ZnGa2SnAs4 in I-42m
functional: r2SCAN
conventional cell volume: 384.0 Å³
number of formula units Z: 2
volume per atom: 24.00 Å³

Bi2MgMnSe4Br2 in C2/m
functional: r2SCAN+rVV10
unit cell volume: 518.0 Å³
number of atoms in the cell: 20

Na2AlGaS4 in I-4
functional: r2SCAN
unit cell volume (16 atoms): 361.8 Å³

Ti3Ag2NiGaAl2 in Amm2
functional: r2SCAN+rVV10
unit cell volume (Z = 2): 277.2 Å³